First-principles data

r2SCAN+rVV10 run on Bi₃SnAg₄Sr₂ (space group P4̄m2) finished: convex hull distance ΔE_hull = 58 meV per atom, E_coh per atom = 3.14 eV/atom, total density of states (TDOS) at EF = 0.28 per eV per atom, unenhanced Sommerfeld coefficient γ = 6.7 mJ/(mol K²), density ρ = 8.29 g/cm3, E_form (SOC) = -0.357 eV/atom
r2SCAN meta-GGA run on SrPd2Al8 (space group C2/m) finished: convex hull distance ΔE_hull = 0.0 meV per atom, E_coh per atom = 4.02 eV/atom, total density of states (TDOS) at EF = 0.26 per eV per atom, unenhanced Sommerfeld coefficient γ = 6.7 mJ/(mol K²), density ρ = 4.31 g/cm3
PBEsol+DMFT run on Co₇Hf (space group P6̄m2) finished: Sommerfeld constant = 61.992 mJ/(mol K²)
DFT (PBEsol) run on InPd₃ (space group Pm3̄m) finished: min. optical phonon freq. at Γ (imag. as negative) = 125.4 cm⁻¹, αV/3 (300 K) = 12.03 ppm/°C, thermodynamic Grüneisen parameter γth at room temperature = 2.399, isobaric heat capacity at room temperature = 100.76 J/(mol K), 298.15 K entropy = 153.32 J/(mol K)
PBEsol+DMFT run on MoSrPO₂ (space group P4/mmm), P = 4 GPa finished: Sommerfeld constant = 4.600 mJ/(mol K²)
PBEsol+DMFT run on RuWGe₂ (space group Fm3̄m), (110) surface plane, 4.3 Å thick layer finished: Sommerfeld constant = 5.156 mJ/(mol K²)
r2SCAN meta-GGA run on AuCu₃Sc₄ (space group Pmmm) finished: convex hull distance ΔE_hull = 12 meV per atom, E_coh per atom = 4.32 eV/atom, total density of states (TDOS) at EF = 0.64 per eV per atom, unenhanced Sommerfeld coefficient γ = 12.00 mJ/(mol K²), density ρ = 6.69 g/cm3, E_form (SOC) = -0.427 eV/atom
r2SCAN+U run on MnOF (space group P4₁2₁2) finished: S_vib at 50 K = 2.1 J/(mol K), S_vib at 100 K = 11.1 J/(mol K), S_vib at 200 K = 35.4 J/(mol K), S_vib at 298 K = 56.7 J/(mol K), S_vib at 600 K = 102.6 J/(mol K), S_vib at 1000 K = 139.2 J/(mol K)
PBEsol+DMFT run on CoAu3Sn4 (space group P-3m1) finished: Sommerfeld constant = 9.768 mJ/(mol K²)
r2SCAN+rVV10 run on YLaTe₂ (space group R3m) finished: convex hull distance ΔE_hull = 54 meV per atom, E_coh per atom = 5.05 eV/atom, total density of states (TDOS) at EF = 0.37 per eV per atom, unenhanced Sommerfeld coefficient γ = 3.48 mJ/(mol K²), density ρ = 6.36 g/cm3, E_form (SOC) = -1.649 eV/atom
r2SCAN+U run on FeBaO₃ (space group P6₃/mmc) finished: convex hull distance ΔE_hull = 28 meV per atom, total density of states (TDOS) at EF = 0.08 per eV per atom, unenhanced Sommerfeld coefficient γ = 0.90 mJ/(mol K²), density ρ = 6.13 g/cm3; vs experiment: FeBaO3 (perovskite type): density 6.303 g/cm³ (X-ray cell volume)
r2SCAN meta-GGA run on FeNb4Se8 (space group P63/mmc) finished: convex hull distance ΔE_hull = 0.0 meV per atom, E_coh per atom = 4.85 eV/atom, total density of states (TDOS) at EF = 0.41 per eV per atom, unenhanced Sommerfeld coefficient γ = 12.5 mJ/(mol K²), density ρ = 6.49 g/cm3